Computed values

At the hybrid DFT (HSE06) level, a (33$\bar{1}$) slab of Cd$_{2}$ZnTe$_{3}$ in #9 (top layer Cd$_{2}$ZnTe$_{3}$, then Cd$_{2}$ZnTe$_{3}$, from the bulk band edges) shows a VBM depth below vacuum of 5.71 eV. At the r²SCAN+U level, the (120) surface of NiFe2O4 in Imma shows a VBM depth below vacuum of 5.54 eV. At the r²SCAN+rVV10 level, the (010) surface of SiO2 in C2/m shows a VBM depth below vacuum of 8.55 eV. Experiment gives SiO2 (amorphous) a surface ionisation energy of 9.4 eV. According to DFT (r2SCAN), a (001) slab of NdSeF in #129 (top layer Se, then Nd, from the bulk band edges) (remark: 4f levels left out) has a VBM depth below vacuum of 6.37 eV. According to DFT (LDA), a (100) slab of Cs$_{2}$PbCl$_{2}$At$_{2}$ in #139 (14.1 Å thick) has a VBM depth below vacuum of 5.28 eV. According to hybrid DFT (HSE06), the (110) surface of Cu2FeSnSe4 in I-42m (ending in half a plane of Se over 2 Cu, from the bulk band edges) has a VBM depth below vacuum of 5.79 eV. According to DFT (r2SCAN), the (21-30) surface of 6H-ZnSe in P63mc (ending in half a plane of ZnSe over ZnSe, from the bulk band edges) has a VBM depth below vacuum of 5.95 eV. Experiment gives ZnSe (F-43m) a surface ionisation energy of 6.76 eV. According to hybrid DFT (HSE06), a (10$\bar{1}$0) slab of hexagonal CrSi$_{2}$ (top layer half a plane of Cr, then 2 Si, from the bulk band edges) has a VBM depth below vacuum of 4.17 eV. At the r²SCAN+U level, the (001) surface of ZnMoF5 in C2/c (ending in half a plane of ZnF over F, from the bulk band edges) shows a VBM depth below vacuum of 8.48 eV. According to hybrid DFT (HSE06), a (010) slab of SnO in #29 (top layer Sn, then O, from the bulk band edges) has a VBM depth below vacuum of 5.17 eV. In the lab, SnO (P4/nmm) shows a surface ionisation energy of 4.65 eV (film, p-type, measured in air, photoelectron spectroscopy in air). According to hybrid DFT (HSE06), the (11-1) surface of Cu2B2SeS3 in C2 (ending in S over B, from the bulk band edges) has a VBM depth below vacuum of 5.75 eV. According to DFT (r2SCAN), a (10$\bar{1}$0) slab of cinnabar-type HgSe in #154 has a VBM depth below vacuum of 5.77 eV. Experimentally, HgSe (F-43m) has a surface ionisation energy of 5.8 eV (photoelectric threshold). At the DFT (r2SCAN) level, an atomically thin sheet of YTeCl (at the lattice parameters of BiTeCl) (remark: doubtful) shows a VBM depth below vacuum of 6.53 eV. According to hybrid DFT (HSE06), a (10$\bar{1}$) slab of Bi$_{2}$InCrO$_{6}$ in #14 (top layer O, then O, from the bulk band edges) has a VBM depth below vacuum of 5.53 eV. According to hybrid DFT (HSE06), a (001) slab of Ca$_{2}$MgAl$_{2}$Si$_{3}$O$_{12}$ in #2 (top layer O, then O and O, from the bulk band edges) has a VBM depth below vacuum of 7.62 eV. At the hybrid DFT (HSE06) level, a (130) slab of MgNb$_{2}$S$_{4}$ in #58 (top layer S, then S and 2 Nb, from the bulk band edges) shows a VBM depth below vacuum of 4.84 eV.